Calculated properties

Formula; Symmetry; Functional; Remark; Result
manganese bismuthide; P6₃/mmc; PET-OMat-S (machine-learned potential); -; "conventional cell volume 92.63 Å³; number of atoms in the cell 4"
orthorhombic MnP; Pnma; GGA-PBE; -; conventional cell volume (8 atoms) 95.51 Å³
CoGaPdSc; F-43m; SevenNet-0 (machine-learned potential); not the ground state; "conventional cell volume (16 atoms) 240.6 Å³; volume per atom 15.04 Å³"
Na3PS2Se2; Fmm2; PET-OMAD-S (machine-learned potential); -; "conventional cell volume 715.6 Å³; number of formula units Z 4"
Ba₂O₃Zn; P-3m1; GGA-PBEsol; -; conventional cell volume (6 atoms) 98.24 Å³
BaO₃Pd; P6₃/mmc; r²SCAN; -; "conventional cell volume 148.1 Å³; number of atoms in the cell 10"
tetragonal potassium metaniobate; -; HSE; -; conventional cell volume (Z = 1) 64.88 Å³
defect chalcopyrite cadmium selenogallate; I-4; LAK; -; "conventional cell volume (Z = 2) 384.0 Å³; volume per atom 27.43 Å³"
PtY₂Zn; P2₁/m; r²SCAN; -; "conventional cell volume 181.0 Å³; number of atoms in the cell 8"
AlGaN₂; P3m1; PET-MAD-S 1.6 (machine-learned potential); -; "conventional cell volume 87.21 Å³; number of atoms in the cell 8"
Cd₅Se₃Te₄Zn₂; R3m; PET-OMAD-S (machine-learned potential); -; conventional cell volume (hexagonal axes, Z = 3) 1250 Å³
zinc germanium diarsenide; Fdd2; r²SCAN; -; "conventional cell volume 721.6 Å³; number of atoms in the cell 32"
Cs2SbH; Pnma; r2SCAN+rVV10; -; "conventional cell volume (16 atoms) 747.8 Å³; volume per atom 46.74 Å³"
CuMnO₂; C2/m; WC; not the ground state; conventional cell volume (Z = 2) 90.35 Å³
AsCuSiTe; R3m; DFT-LDA; -; conventional cell volume (hexagonal axes, 12 atoms) 275.2 Å³
Al₃GaN₄; Cm; SCAN; -; "conventional cell volume 169.8 Å³; number of atoms in the cell 16"